r2SCAN gives TiNiIn (space group P63/mmc) a ρ<sub>ph</sub>(300 K) in the ab plane of 68.68 micro-ohm cm, a ρ<sub>c</sub> (phonon-limited, 300 K) of 20.15 micro-ohm cm, a total EPC strength λ of 0.602 and an electronic mean free path ℓ at 300 K of 3.321 nm. r2SCAN predicts that WPt<sub>2</sub>Ni (space group I4/mmm) has a ρ<sub>ph</sub>(300 K) in the ab plane of 18.73 micro-ohm cm, a ρ<sub>c</sub> (phonon-limited, 300 K) of 34.12 micro-ohm cm, a total EPC strength λ of 0.371 and an electronic mean free path ℓ at 300 K of 5.935 nm. r2SCAN predicts that Zr<sub>2</sub>Al<sub>3</sub> (space group P4/m) has a ρ<sub>ph</sub>(300 K) in the ab plane of 29.46 micro-ohm cm, a ρ<sub>c</sub> (phonon-limited, 300 K) of 42.85 micro-ohm cm, a total EPC strength λ of 0.336 and an electronic mean free path ℓ at 300 K of 6.019 nm. r2SCAN predicts that Ni<sub>2</sub>CuGa (space group I-4m2) has a ρ<sub>ph</sub>(300 K) in the ab plane of 8.072 micro-ohm cm, a ρ<sub>c</sub> (phonon-limited, 300 K) of 5.064 micro-ohm cm, a total EPC strength λ of 0.176 and an electronic mean free path ℓ at 300 K of 13.05 nm. PBEsol predicts that YZrB<sub>4</sub> (space group P6/mmm) (2 + 2 superlattice) has a ρ<sub>ph</sub>(300 K) in the ab plane of 12.17 micro-ohm cm, a ρ<sub>c</sub> (phonon-limited, 300 K) of 22.79 micro-ohm cm, a total EPC strength λ of 0.318 and an electronic mean free path ℓ at 300 K of 13.22 nm.